DFT results

* CsMgIrCl<sub>6</sub> (P312, No. 149): HSE06 computed minimum direct band gap 3.927 eV, median energy of optical transitions 10.75 eV
* K<sub>7</sub>Fe<sub>5</sub>S<sub>10</sub> (C2/c, No. 15): r²SCAN+rVV10 K RMS displacement per axis at 0 K 0.066 Å, Fe RMS displacement per axis at 0 K 0.048 Å, S RMS displacement per axis at 0 K 0.059 Å
* InSnSb (Imm2, No. 44): r²SCAN+rVV10 E<sub>f</sub> 0.00 eV per atom
* I-42d CdSnP2(100) on I-42d ZnSnP2(100), fit 2: HSE06 (remark: not checked against measurements) valence band offset (film relative to the substrate) -0.03 eV, conduction band offset (film relative to the substrate) -0.55 eV
* NaCaSiO<sub>3</sub>(OH) (P2<sub>1</sub>, No. 4): r²SCAN electron DOS effective mass 0.47 m₀, 300 K effective density of conduction-band states N<sub>C</sub> 8.2e+18 cm^-3, gap to the next-higher conduction band 2.07 eV, effective hole mass 6.1 m₀, hole density-of-states effective mass 8.9 m₀, effective DOS N<sub>v</sub> (T = 300 K) 6.6e+20 cm^-3
* La<sub>4</sub>PtZn<sub>3</sub> (P4/mmm, No. 123): r²SCAN ω<sub>p</sub> 3.72 eV, square root of the mean-square Fermi velocity 3.93 ×10⁵ m/s, λ × ρ<sub>0</sub> 15.7 ×10⁻¹⁶ Ω m², smallest principal plasma frequency 2.74 eV, maximum plasma frequency 4.13 eV, ρλ product along the best axis 13.1 ×10⁻¹⁶ Ω m²
* Ac<sub>3</sub>AuO<sub>6</sub> (P2/m, No. 10): r²SCAN computed energy band gap 2.12 eV
* Ag<sub>2</sub>SiO<sub>3</sub> (P2<sub>1</sub>2<sub>1</sub>2<sub>1</sub>, No. 19), O monovacancy, lattice site 4a (0.1 0.94 0.96), host decomposition products as atomic reservoirs: r²SCAN with HSE06 band edges (remark: further charges may be stable) E<sub>f</sub>(q = 0, E<sub>F</sub> = E<sub>VBM</sub>) 3.16 eV
* Sr2IrNbO6 (strontium iridium niobium oxide) (C2/m): r²SCAN linear pressure coefficient of E<sub>g</sub> 11.5 meV/GPa, computed band-gap deformation potential dE_g/d ln V -2.18 eV, computed hydrostatic deformation potential of the lowest direct gap (dE/d ln V) -1.98 eV, bulk modulus (K) 189 GPa
* Y4IrTe (Pnma), (203) surface: r²SCAN γ<sub>surf</sub> 0.86 J m⁻²
* CsCd<sub>2</sub> (Imma, No. 74): r²SCAN ρλ figure of merit along the worst transport axis 34.9 ×10⁻¹⁶ Ω m²
* TmWO<sub>4</sub>Br (P-1, No. 2): HSE06 ion-clamped dielectric constant 3.50, RI 1.87, optical birefringence 0.080, reflectance R (hν < E<sub>g</sub>) 0.092, electronic polarisability 13.2 Å³ per formula unit